Computed values

formula & space group & system & theory & result \\
\hline
monoclinic LaP$_{2}$ (lanthanum diphosphide) & Cc & (010) surface, terminated by La$_{2}$P over 2 P, from the bulk band edges & r²SCAN & E$_{vac}$ − E$_{CBM}$ 2.58 eV \\
orthorhombic LaRhPd intermetallic & Imma & - & r²SCAN & bulk modulus 131 GPa \\
orthorhombic tungsten platinum germanide WPt$_{2}$Ge$_{3}$ & Pmc2$_{1}$ & - & r²SCAN & formation enthalpy -0.26 eV atom⁻¹ \\
Sr2Pd4GaGe3 & P-4m2 & - & r²SCAN & bulk modulus 92 GPa \\